Computed values

* bcc Pd: hybrid DFT (HSE06) calculated band-gap energy 0.00 eV [expt.: Pd (phase not stated): band gap 0 eV (a metal, no gap)]
* orthorhombic Sn₂Na₂CsCl₇ [Imm2, #44]: hybrid DFT (HSE06) calculated band-gap energy 2.26 eV
* tetragonal Mn₂CaSr₄O₆S₂ [P-4m2, #115]: hybrid DFT (HSE06) calculated band-gap energy 0.76 eV
* Ce4CNCl2 [P2/m]: hybrid DFT (HSE06) calculated band-gap energy 0.00 eV
* La4Mg5Sn6 [Cmc21]: DFT (r2SCAN) calculated band-gap energy 0.00 eV
* Ba3(PO4)2 [P21/c]: DFT (r2SCAN) calculated band-gap energy 4.79 eV
* Mg3Sb2As4 [C2/m]: r2SCAN+rVV10 calculated band-gap energy 0.20 eV
* hexagonal Ga₂CaP₂ [P6₃/mmc, #194]: G0W0 with spin-orbit coupling calculated band-gap energy 1.00 eV
* monoclinic TiO₂ [C2/m, #12]: OFR2 calculated band-gap energy 2.49 eV [expt.: TiO2 (phase not stated): band gap 3.05 eV (above 800 K)]
* monoclinic ordered Y₂Te₂.₅Se₀.₅ [C2/m, #12]: hybrid DFT (HSE06) calculated band-gap energy 0.24 eV
* Na3LiZn2H8 [P-3m1]: hybrid DFT (HSE06) calculated band-gap energy 5.06 eV
* orthorhombic Cd₂SnTe₃ [Pmn2₁, #31]: hybrid DFT (HSE06) calculated band-gap energy 1.85 eV
* rhombohedral Au₈SF₆ [R-3, #148]: r2SCAN+D3(BJ)-ATM (remark: doubtful: the gap is so narrow that the bands may be crossed or inverted) calculated band-gap energy 0.14 eV
* MgFeF5 [C2/c]: hybrid DFT (HSE06) calculated band-gap energy 5.04 eV
* monoclinic CoAgI₄ [C2, #5]: SOGGA11 calculated band-gap energy 0.00 eV
* monoclinic NiCoRu₂Sr₄Si₄ [C2, #5]: hybrid DFT (HSE06) calculated band-gap energy 0.00 eV
* monoclinic IrMg₃O₆ [P2₁/c, #14]: hybrid DFT (HSE06) calculated band-gap energy 1.53 eV
* tetragonal FeMnCuO₄ [P4₁22, #91]: r2SCAN+U calculated band-gap energy 0.11 eV
* hexagonal FeLu₆Sb₂ [P-62m, #189]: DFT (r2SCAN) calculated band-gap energy 0.00 eV
* trigonal GaAl₃AsBi₃ [P3m1, #156], cell parameters taken from GaAl₃AsSb₃: DFT (PBEsol) calculated band-gap energy 0.00 eV
* Gd₂Ti₀.₂₅Sn₁.₇₅O₇ [Fd-3m, #227], randomly substituted solid solution: hybrid DFT (HSE06) calculated band-gap energy 4.67 eV
* tetragonal Pb₂CGe [P-4m2, #115]: SG4 calculated band-gap energy 0.00 eV
* tetragonal ZnEu₂O₂BrCl [I4mm, #107]: hybrid DFT (HSE06) calculated band-gap energy 2.26 eV
* tetragonal Mg₂GeO₄ [I4/mmm, #139], pressurized to 16 GPa: DFT (r2SCAN) calculated band-gap energy 4.13 eV [expt.: Mg2GeO4 (spinel, Fd-3m): optical gap 5.1 eV (film, spectroscopic ellipsometry)]
* Zr2TiN [Immm]: DFT (r2SCAN) calculated band-gap energy 0.00 eV
* tetragonal CrF₃ [I4/mcm, #140]: r2SCAN+U calculated band-gap energy 3.31 eV
* MoRu2 [C2/m], +1% uniaxial strain along [100]: DFT (PBEsol) calculated band-gap energy 0.00 eV
* LaY3Te4 [Cmmm]: hybrid DFT (HSE06) calculated band-gap energy 0.00 eV
* tetragonal ZnCdHf [P4/nmm, #129], cell parameters taken from HfAgZn: hybrid DFT (HSE06) calculated band-gap energy 0.00 eV
* NH4LiSO4 [Pna21]: hybrid DFT (HSE06) calculated band-gap energy 7.17 eV
* cubic Rb₃SF [Pm-3m, #221]: hybrid DFT (HSE06) calculated band-gap energy 3.01 eV
* triclinic Al₃Gd₂LaTe₆ [P1, #1]: DFT (r2SCAN) calculated band-gap energy 0.22 eV